Calculations on orthorhombic Rb<sub>2</sub>Se<sub>3</sub> (space group Cmc2<sub>1</sub>, No. 36) with r²SCAN + SOC (remark: The undoped crystal's own electrons and holes change the coefficient by 10 μV/K or more up to 10¹⁹ per cm³ at 900 K, and the second set's often at heavier doping and lower temperature too. Those values, of which some even have their sign reversed, hang on the gap, and on giving electrons and holes the same relaxation time. r2SCAN usually makes a gap too narrow. HSE06 gives these bands a gap of 1.55 eV) yield an intrinsic a-axis thermopower at 600 K of -771 μV/K, an intrinsic a-axis thermopower at 900 K of -562 μV/K, an intrinsic b-axis thermopower at 600 K of -283 μV/K, an intrinsic b-axis thermopower at 900 K of -204 μV/K, an intrinsic Seebeck coefficient along the c axis at 600 K of -561 μV/K and an intrinsic Seebeck coefficient along the c axis at 900 K of -450 μV/K.